Formula; Symmetry; Method; Remark; Formation enthalpy [eV atom⁻¹]; measured
Rh3PtIn2Sb2; P2/m; DFT-r2SCAN; -; -0.51; -
PaNi3; R-3m; DFT-r2SCAN; -; -0.38; -
dicobalt silicide (Co2Si); Pnma; DFT-r2SCAN; -; -0.32; formation enthalpy -27.6 kcal/mol, or -0.399 eV/atom (298 K, listed as formation energy)
LaSc2NbS6; P21/c; r2SCAN+rVV10; -; -2.06; -
CsK2YNb2O8; P-3; DFT-r2SCAN; -; -2.85; -
ZrAgZnIn; Pmmm; DFT-r2SCAN; -; -0.21; -
BaRh2Zn; R-3m; DFT-r2SCAN; -; -0.36; -
La4PdAg3; Pmm2; DFT-r2SCAN; -; -0.40; -
C24H27N3O8SZn; P1; r2SCAN+rVV10; -; -0.32; -
praseodymium metaborate (PrB3O6); C2/c; r2SCAN+rVV10; -; -2.99; -
CH5FO4PSc; P212121; r2SCAN+rVV10; -; -1.83; -
Ca3Cu2Zn2P4; P-3m1; DFT (LDA); doubtful: it includes the strain energy of another functional's geometry; -0.84; -
La6SbP4; Cmcm; r2SCAN+rVV10; -; -1.64; -
MnSb2O6Te; C2/c; r2SCAN+U; -; -1.42; -
Sn8S3SeTe4; R-3m; DFT-PBEsol; -; -0.37; -
La2Zn4AlGa3; C222; optB88-vdW; doubtful: it includes the strain energy of another functional's geometry; -0.50; -
TiAuB; Cmcm; DFT-r2SCAN; -; -0.72; -
CaPb2Br6; R-3m; MS0; doubtful: it includes the strain energy of another functional's geometry; -1.40; -
CdNi2AuN; P4/mmm; AM05; -; 0.13; -
Cu2In2S3Te; C2; DFT-r2SCAN; -; -0.55; -
Y4CoTe; R3m; DFT-r2SCAN; -; -0.50; -
Ni3IrSi2; Pmc21; DFT-r2SCAN; -; -0.56; -
KAgCaSeS; P-1; SOGGA; -; -1.06; -
Pt2Ag3; R-3m; DFT-r2SCAN; -; -0.07; -
MgCd3Te4; Amm2; r2SCAN+rVV10; -; -0.65; -
H2SI2; P21/c; r2SCAN+rVV10; -; -0.10; -
CaTi3O7; Pnma; DFT-r2SCAN; -; -3.29; -
FeNi4Ge3; P4/mmm; rev-vdW-DF2; doubtful: it includes the strain energy of another functional's geometry; -0.07; -
Rb2MnSiSe4; Fddd; r2SCAN+rVV10; -; -1.06; -
C19H11NO2; Pc; r2SCAN+rVV10; -; -0.01; -
InYAl4; P-3m1; vdW-DF3-opt2; doubtful: it includes the strain energy of another functional's geometry; -0.23; -
Ra2GeTe2Se2; P21/m; r2SCAN+rVV10; -; -1.41; -